Calculated properties

1. Ba₆ZnIn₅ (space group #65): DFT (r2SCAN) colour CIELAB (L*) 85, colour CIELAB (a*) -2, colour CIELAB (b*) 4, colour CIELAB (C*) 4
2. Ba₂GeAsP (space group #11): r2SCAN+rVV10 colour CIELAB (L*) 63, colour CIELAB (a*) 1, colour CIELAB (b*) -1, colour CIELAB (C*) 1
3. Pt2PTe2 (space group P63/mmc): r2SCAN+rVV10 colour CIELAB (L*) 81, colour CIELAB (a*) 0.00, colour CIELAB (b*) 3, colour CIELAB (C*) 3
4. MgNiGa (space group #74): DFT (r2SCAN) colour CIELAB (L*) 79, colour CIELAB (a*) 4, colour CIELAB (b*) 6, colour CIELAB (C*) 7
5. La₂ScNiRh₂Sn₃ (space group #38): DFT (r2SCAN) colour CIELAB (L*) 77, colour CIELAB (a*) 2, colour CIELAB (b*) 0.00, colour CIELAB (C*) 2
6. YbHg₂ (space group #191): DFT (r2SCAN) colour CIELAB (L*) 86, colour CIELAB (a*) -4, colour CIELAB (b*) 15, colour CIELAB (C*) 15
7. Ba4Pt2Ga3 (space group C2/m): DFT (r2SCAN) colour CIELAB (L*) 77, colour CIELAB (a*) -2, colour CIELAB (b*) 10, colour CIELAB (C*) 10
8. Sc₆Ni₂Cu (space group #71): DFT (r2SCAN) colour CIELAB (L*) 78, colour CIELAB (a*) 0.00, colour CIELAB (b*) 5, colour CIELAB (C*) 5